When CuGaSiSe4 (I-4) is calculated with TASK, the electron effective mass is 0.35 electron masses.
We ran vdW-DF3-opt2 on CSe2 (Pbcn) and found that its theoretical smallest direct gap is 2.297 eV.
We ran DFT (r2SCAN) on CaZnGe (#194) and found that its volume is 21.9 Å³ per atom.
We ran hybrid DFT (HSE06) on chalcopyrite CuBSe2 and found that its formation energy is -0.24 eV per atom.